r²SCAN predicts that BBaPRu₂ [I4mm, no. 107] has a Ba 5p orbital occupancy per atom of 6.0, a Ba 5p-band center vs. E_F (occupied states) of -13.78 eV, a Ru 4d orbital occupancy per atom of 7.5, a Ru 4d-band center vs. E_F (occupied states) of -2.84 eV, a B 2p orbital occupancy per atom of 2.4 and a B 2p-band center vs. E_F (occupied states) of -3.34 eV.
r²SCAN gives LaPd4In8 [I4/mmm] a La 5d orbital occupancy per atom of 2.3, a La 5d-band center vs. E_F (occupied states) of -2.27 eV, a La 4f orbital occupancy per atom of 0.1, a La 4f-band center vs. E_F (occupied states) of -1.76 eV, a Pd 4d orbital occupancy per atom of 9.3 and a Pd 4d-band center vs. E_F (occupied states) of -3.22 eV.
r²SCAN predicts that Ca₂InNi₇P₃ [I4̄m2, no. 119] has a P 3p orbital occupancy per atom of 4.2 and a P 3p-band center vs. E_F (occupied states) of -4.25 eV.
r2SCAN+rVV10 gives C₆H₁₁NO₃S [C2, no. 5] a C 2p orbital occupancy per atom of 2.6, an occupied C 2p band centre relative to the VBM of -5.72 eV, a H 1s orbital occupancy per atom of 0.6, an occupied H 1s band centre relative to the VBM of -5.85 eV, an O 2p orbital occupancy per atom of 4.6 and an occupied O 2p band centre relative to the VBM of -4.23 eV.
r²SCAN predicts that Ca₂Cu₃Si₄Zn [P4̄m2, no. 115] has a Cu 3d orbital occupancy per atom of 9.7, a Cu 3d-band center vs. E_F (occupied states) of -3.80 eV, a Zn 3d orbital occupancy per atom of 9.9, a Zn 3d-band center vs. E_F (occupied states) of -7.59 eV, a Si 3p orbital occupancy per atom of 3.5 and a Si 3p-band center vs. E_F (occupied states) of -3.16 eV.
r²SCAN gives Ga₄LuNi [Cmcm, no. 63] a Lu 5d orbital occupancy per atom of 2.3, a Lu 5d-band center vs. E_F (occupied states) of -3.20 eV, a Lu 4f orbital occupancy per atom of 14, a Lu 4f-band center vs. E_F (occupied states) of -5.36 eV, a Ni 3d orbital occupancy per atom of 8.9 and a Ni 3d-band center vs. E_F (occupied states) of -2.49 eV.
r²SCAN predicts that La2IrPdSi4 [Amm2] has a La 5d orbital occupancy per atom of 2.3, a La 5d-band center vs. E_F (occupied states) of -2.59 eV, a La 4f orbital occupancy per atom of 0.2, a La 4f-band center vs. E_F (occupied states) of -1.92 eV, an Ir 5d orbital occupancy per atom of 8.1 and an Ir 5d-band center vs. E_F (occupied states) of -3.31 eV.
r²SCAN predicts that Rb3Eu(PO4)2 [P-3m1] has a P 3p orbital occupancy per atom of 1.1, an occupied P 3p band centre relative to the VBM of -4.78 eV, an O 2p orbital occupancy per atom of 5.0 and an occupied O 2p band centre relative to the VBM of -2.50 eV.
r²SCAN gives Cu₂In₂S₅Zn [Cm, no. 8] a Cu 3d orbital occupancy per atom of 9.8, an occupied Cu 3d band centre relative to the VBM of -1.81 eV, a Zn 3d orbital occupancy per atom of 10, an occupied Zn 3d band centre relative to the VBM of -7.55 eV, an In 5s orbital occupancy per atom of 1.0 and an occupied In 5s band centre relative to the VBM of -7.52 eV.
r²SCAN predicts that YF3 [Cmcm] has an Y 4d orbital occupancy per atom of 0.9, an occupied Y 4d band centre relative to the VBM of -2.39 eV, a F 2p orbital occupancy per atom of 5.6 and an occupied F 2p band centre relative to the VBM of -1.52 eV.
r²SCAN predicts that Ca3Zn4Si4 [Immm] has a Zn 3d orbital occupancy per atom of 9.9, a Zn 3d-band center vs. E_F (occupied states) of -7.89 eV, a Si 3p orbital occupancy per atom of 4.0 and a Si 3p-band center vs. E_F (occupied states) of -2.93 eV.
r²SCAN gives C₂GaTa₄ [Cmcm, no. 63] a Ta 5d orbital occupancy per atom of 3.9, a Ta 5d-band center vs. E_F (occupied states) of -3.45 eV, a Ga 4s orbital occupancy per atom of 1.1, a Ga 4s-band center vs. E_F (occupied states) of -7.82 eV, a Ga 4p orbital occupancy per atom of 2.5 and a Ga 4p-band center vs. E_F (occupied states) of -3.51 eV.
r²SCAN gives Pt2AlCrO8 [Immm] a Pt 5d orbital occupancy per atom of 7.4, a Pt 5d-band center vs. E_F (occupied states) of -4.59 eV, an Al 3p orbital occupancy per atom of 0.6, an Al 3p-band center vs. E_F (occupied states) of -5.26 eV, a Cr 3d orbital occupancy per atom of 4.0 and a Cr 3d-band center vs. E_F (occupied states) of -3.28 eV.
r2SCAN+rVV10 gives Bi₄Sc₃Zr [Cmmm, no. 65] a Bi 6p orbital occupancy per atom of 3.9 and a Bi 6p-band center vs. E_F (occupied states) of -3.01 eV.
r²SCAN predicts that Y4TlIn3 [P4/mmm] has an Y 4d orbital occupancy per atom of 2.1, an Y 4d-band center vs. E_F (occupied states) of -2.03 eV, a Tl 6s orbital occupancy per atom of 1.3, a Tl 6s-band center vs. E_F (occupied states) of -7.13 eV, a Tl 6p orbital occupancy per atom of 2.2 and a Tl 6p-band center vs. E_F (occupied states) of -2.17 eV.
r2SCAN+rVV10 gives Ba2InTiS5 [Cmc21] a Ba 5p orbital occupancy per atom of 6.0, an occupied Ba 5p band centre relative to the VBM of -13.13 eV, an In 5s orbital occupancy per atom of 0.9, an occupied In 5s band centre relative to the VBM of -7.78 eV, an In 5p orbital occupancy per atom of 1.6 and a Ti 3d orbital occupancy per atom of 2.6.
r2SCAN+U gives AsCrO₆V [P4₂nm, no. 102] a Cr 3d orbital occupancy per atom of 4.0, an occupied Cr 3d band centre relative to the VBM of -2.44 eV, a V 3d orbital occupancy per atom of 2.9, an occupied V 3d band centre relative to the VBM of -3.25 eV, an As 4s orbital occupancy per atom of 0.7 and an occupied As 4s band centre relative to the VBM of -10.49 eV.
r²SCAN predicts that As₂Cs₂O₈Zr [P3̄, no. 147] has an As 4p orbital occupancy per atom of 1.2, an occupied As 4p band centre relative to the VBM of -4.17 eV, an O 2p orbital occupancy per atom of 5.0 and an occupied O 2p band centre relative to the VBM of -1.77 eV.
r²SCAN predicts that La₂MnNi₉ [Cmmm, no. 65] has a Ni 3d orbital occupancy per atom of 8.8 and a Ni 3d-band center vs. E_F (occupied states) of -1.81 eV.
r2SCAN+rVV10 gives AsBa₂Rh [Amm2, no. 38] a Ba 5p orbital occupancy per atom of 6.0, a Ba 5p-band center vs. E_F (occupied states) of -14.06 eV, a Rh 4d orbital occupancy per atom of 8.8, a Rh 4d-band center vs. E_F (occupied states) of -1.89 eV, an As 4s orbital occupancy per atom of 1.7 and an As 4s-band center vs. E_F (occupied states) of -10.58 eV.
r²SCAN gives CaGa₂Pd₃ [P6/mmm, no. 191] a Pd 4d orbital occupancy per atom of 9.3, a Pd 4d-band center vs. E_F (occupied states) of -3.45 eV, a Ga 4s orbital occupancy per atom of 1.2, a Ga 4s-band center vs. E_F (occupied states) of -6.92 eV, a Ga 4p orbital occupancy per atom of 2.3 and a Ga 4p-band center vs. E_F (occupied states) of -3.31 eV.
r2SCAN+rVV10 predicts that BiSc4Te3 [Cmmm] has a Bi 6s orbital occupancy per atom of 1.7, a Bi 6s-band center vs. E_F (occupied states) of -11.69 eV, a Bi 6p orbital occupancy per atom of 4.0, a Bi 6p-band center vs. E_F (occupied states) of -3.09 eV, a Sc 3d orbital occupancy per atom of 1.9 and a Sc 3d-band center vs. E_F (occupied states) of -2.78 eV.
r²SCAN gives GaMg₉Sn₂ [P4/mmm, no. 123] a Ga 4s orbital occupancy per atom of 1.7, a Ga 4s-band center vs. E_F (occupied states) of -6.05 eV, a Ga 4p orbital occupancy per atom of 3.5, a Ga 4p-band center vs. E_F (occupied states) of -2.37 eV, a Sn 5s orbital occupancy per atom of 1.8 and a Sn 5s-band center vs. E_F (occupied states) of -7.50 eV.
r2SCAN+rVV10 gives Na₃BiO(OH)₄·2H₂O [P1̄, no. 2] a Bi 6s orbital occupancy per atom of 1.7, an occupied Bi 6s band centre relative to the VBM of -7.88 eV, a Bi 6p orbital occupancy per atom of 1.5, an occupied Bi 6p band centre relative to the VBM of -2.83 eV, an O 2p orbital occupancy per atom of 5.1 and an occupied O 2p band centre relative to the VBM of -2.68 eV.